According to PBEsol with spin–orbit coupling, Al5 W1 (P6_322) has a resistivity ρ_a at T = 300 K of 10 micro-ohm cm and a ρ_c(300 K) of 16 micro-ohm cm.
At the r²SCAN level, Ag1 La1 Y2 (P4/mmm) shows a 5d-projected electron count per La site in the occupied bands of 2.5, a centroid of the occupied La 5d PDOS (E_F = 0) of -0.95 eV, a 4f-projected electron count per La site in the occupied bands of 0.1, a centroid of the occupied La 4f PDOS (E_F = 0) of -0.58 eV, a 4d-projected electron count per Y site in the occupied bands of 2.0 and a centroid of the occupied Y 4d PDOS (E_F = 0) of -1.25 eV.
At the r²SCAN level, Ag2 Ge1 In2 O6 (C2/m) shows a centroid of the Ag-projected phonon DOS of 105 cm⁻¹, a centroid of the In-projected phonon DOS of 174 cm⁻¹, a centroid of the Ge-projected phonon DOS of 266 cm⁻¹ and a centroid of the O-projected phonon DOS of 457 cm⁻¹.
According to r2SCAN+rVV10, As1 Cl2 Na5 S4 (Amm2) has an occupied Cl 3p band center relative to the valence band maximum of -2.39 eV.
At the MACE-MPA-0 (machine-learned potential) level, Co7Ag (P-6m2) shows a cell volume per atom of 11.8 Å3/atom.
According to r²SCAN, Au1 Mg1 Ni4 (F-43m) has a DOS at E_F with SOC of 0.70 per eV per atom.
At the r²SCAN level, In3 Sc5 Y1 (P6_3/mcm) shows a site-resolved magnetic moment (Y) of 0.27 μB and a site-resolved magnetic moment (In) of -0.05 μB.
At the r2SCAN+rVV10 level, C16H17NO (P21) shows a C46 of -0.4 GPa.
According to r2SCAN+rVV10, Ga1 N5 O14 (C2) has a formation enthalpy of -0.46 eV/atom.
According to r²SCAN, Au6 In1 Mg3 (P2_1/m) has a DOS(E_F) of 0.25 per eV per atom.
At the r²SCAN level, Al1 Pd2 Zn1 (Fm-3m) shows a DOS(E_F) of 0.34 per eV per atom.
At the r²SCAN level, O4 Se1 Zn1 (I-4) shows a principal EFG component V_zz at the O site of 17.4 ×10²¹ V/m², an asymmetry parameter η of the O EFG tensor of 0.25, an O quadrupolar coupling magnitude of 10.8 MHz and a highest NQR transition frequency for O of 3.20 MHz.
According to r²SCAN, Ba1 Ge3 Mg4 (P4/mmm) has a principal EFG component V_zz at the Ba site of 7.18 ×10²¹ V/m², an asymmetry parameter η of the Ba EFG tensor of 0.00, a Ba quadrupolar coupling magnitude of 41.0 MHz, a highest NQR transition frequency for Ba of 20.5 MHz, a principal EFG component V_zz at the Mg site of 0.24 ×10²¹ V/m² and an asymmetry parameter η of the Mg EFG tensor of 0.68.
According to r2SCAN with HSE06 band edges, a substitutional F impurity at the O site in ordered Ba1.5Sr0.5ZnWO6 (R3m) (Wyckoff 9b, (x, y, z) = (0.17, 0.83, 0.58)) (remark: further charges may be stable) has a (1+/0) CTL above the VBM of 3.67 eV and a donor ionization energy (1+/0) of 0.82 eV.
At the r2SCAN with spin–orbit coupling level, Co1 Pd3 (I4/mmm) shows a magnetic polarization J (spin only) of 0.61 T. As measured, Co1 Pd3 (phase not stated) has a saturation moment per atom of 0.84 μB.
According to r2SCAN+U, Ba3 O9 U2 Y1 (Cm) has a valence-band separation E_v1 − E_v2 within the VBM spin channel of 0.29 eV.